Computed values

Within r2SCAN+D3(BJ)-ATM, a neutral silver monovacancy (site 2 of 3) in tetragonal PtAg$_{5}$ [#123] (Pt-rich limit, 24-atom supercell) is found to have a formation energy E$_{f}$ of 0.91 eV.
Within HSE06, a neutral O vacancy in RbKTa2Te2O12 [Imm2] (O-rich) is found to have a formation energy E$_{f}$ of 2.30 eV.
Within r²SCAN, a neutral S vacancy in AgIrS2 [P21/m] (S-rich) is found to have a formation energy E$_{f}$ of 2.50 eV.
Within r2SCAN+rVV10, a neutral selenium monovacancy in trigonal MgHgSe$_{2}$ [#156] (1a site (0, 0, 0.63), Se-rich conditions) is found to have a formation energy E$_{f}$ of 1.74 eV.
Within r²SCAN, a neutral tin monovacancy (site 1 of 5) in triclinic Sn$_{5}$Ge$_{6}$Si$_{5}$ [#1] (32-atom cell, μ$_{i}$ = μ$_{i}$(pure element)) (remark: doubtful) is found to have a formation energy E$_{f}$ of 2.46 eV.
A neutral francium interstitial in orthorhombic FrY$_{2}$F$_{7}$ [#65] (30-atom cell, μ$_{i}$ = μ$_{i}$(pure element)) was studied in HSE06 (remark: doubtful: it includes the strain energy of another functional's geometry), where its formation energy E$_{f}$ equals 4.12 eV.
Within r²SCAN, a neutral nitrogen monovacancy in orthorhombic BaSiN$_{2}$ [#64] (8f position, fractional coordinates 0, 0.1, 0.42, nitrogen-rich environment) is found to have a formation energy E$_{f}$ of 4.57 eV.
A neutral silver monovacancy in tetragonal Ag$_{2}$CdSiTe$_{4}$ [#121] (μ_Ag at the Ag-rich limit) was studied in r2SCAN+rVV10, where its formation energy E$_{f}$ equals 0.20 eV.
Within PBEsol, a neutral S-on-Se antisite (next to 3 Cd and 1 Pb) in Pb3Cd3S4Se2 [Cm] (36-atom cell, from the pure elements) is found to have a formation energy E$_{f}$ of -0.16 eV.
Within r²SCAN, a neutral copper monovacancy in eta-Ti$_{3}$Cu$_{3}$O (16c site (0, 0, 0), under Cu-rich conditions) is found to have a formation energy E$_{f}$ of 1.49 eV.
Within PBEsol, a neutral Ba vacancy in Ba2Mg3AlGe4 [P-4m2] (30-atom cell, from the pure elements) is found to have a formation energy E$_{f}$ of 2.74 eV.
Within WC, a neutral H interstitial in Au2CuSnTe4 [I-42m] (32-atom cell, from the pure elements) (remark: doubtful: it includes the strain energy of another functional's geometry) is found to have a formation energy E$_{f}$ of 0.29 eV.
A neutral W vacancy (site 2 of 3) in W3Si5C8 [Cm] (32-atom cell, from the pure elements) was studied in optPBE-vdW (remark: doubtful: it includes the strain energy of another functional's geometry), where its formation energy E$_{f}$ equals 1.68 eV.
Within PBEsol, a neutral Zr vacancy in HfZr2Ti2N5 [Immm] (50-atom cell, from the pure elements) is found to have a formation energy E$_{f}$ of 3.34 eV.
A neutral Ni vacancy in BaNi2Al9 [P6/mmm] (Ni-rich) was studied in r²SCAN, where its formation energy E$_{f}$ equals 1.98 eV.
Within HSE06, a neutral interstitial hydrogen atom in rhombohedral InAlO$_{3}$ [#146] (40-atom cell, μ$_{i}$ = μ$_{i}$(pure element)) (remark: doubtful: it includes the strain energy of another functional's geometry) is found to have a formation energy E$_{f}$ of 1.70 eV.